formula	space group	system	theory	G₀W₀(r²SCAN) bandgap [eV]	minimum direct quasiparticle gap within a single spin channel (G_0W_0, r²SCAN starting point) [eV]	CBM spin splitting (G0W0, r²SCAN starting point) [eV]	quasiparticle spin splitting of the VB edge in r²SCAN-based G_0W_0 [eV]
MoBO3	#167	start: r²SCAN	G0W0@r2SCAN	3.27	3.42	0.00	0.00
CoAs2O6	#162	start: r²SCAN	G0W0@r2SCAN	3.89	3.90	0.00	0.00